DFT-HSE06 run on Ca2YAuO6 (Fm-3m) (remark: doubtful) finished: electron effective mass m* = 0.46 m_0
DFT-PBEsol run on Cd6TeSe5 (#157) finished: electron effective mass m* = 0.05 m_0
DFT-r2SCAN run on Li5AlS4 (#11) finished: electron effective mass m* = 0.51 m_0
r2SCAN+rVV10 run on C20H42S2 (#2) finished: electron effective mass m* = 2.20 m_0
r2SCAN+rVV10 run on Tl4Ta2Se11 (#2) finished: electron effective mass m* = 1.90 m_0
DFT-r2SCAN run on CsCl-type CaO, at 6 GPa finished: electron effective mass m* = 0.59 m_0; vs experimental value: CaO (phase not stated) at ambient pressure: electron mass 0.68 m_e (700 to 800 K, polaron, Hall mobility)
r2SCAN+rVV10 run on AgBi3Te5 (#12) finished: electron effective mass m* = 0.29 m_0
DFT-r2SCAN run on TiTcFeSb (F-43m) finished: electron effective mass m* = 1.30 m_0
r2SCAN+rVV10 run on Ba2EuI6 (#189) finished: electron effective mass m* = 0.50 m_0
DFT-PBEsol run on BaMg2S3 (#164) finished: electron effective mass m* = 0.47 m_0
rVV10 run on C6H14F2N2O10Sn2 (#2), at 3 GPa finished: electron effective mass m* = 2.01 m_0
r2SCAN+rVV10 run on TlCuPuSe3 (#63) finished: electron effective mass m* = 7.80 m_0
LAK run on SrGeP2O8 (C2/m) finished: electron effective mass m* = 0.56 m_0
r2SCAN+U+rVV10 run on Cs2NiGeBr6 (#225) finished: electron effective mass m* = 1.10 m_0
DFT-PBEsol run on AlHfTaO6 (P42nm), on the lattice of AlGeTaO6 finished: electron effective mass m* = 0.96 m_0
DFT-r2SCAN run on La4Ti3O8S4 (#5) finished: electron effective mass m* = 2.30 m_0